Experimental results

formula & method & Sommerfeld coefficient [mJ/(mol K²)] \\
\hline
ThNi2Al3 (polycrystal, Haucke compound, under 2% second phase) & experiment & 8.46 \\
Au (critically evaluated literature value) & experiment & 0.729 \\
PbMo6S8 (R-3, Chevrel phase) & experiment & 79 \\
Co3B & experiment & 21.148 \\
Pr1.5Ce0.5Sr2Cu2NbO10 (heavy-fermion-like linear term in an insulator) & experiment & 148.6 \\
CePtIn & experiment & 699 \\
W & experiment & 1.05 \\
Yb2Ni12P7 (P-6, Zr2Fe12P7 type, heavy-fermion compound) & experiment & 399 \\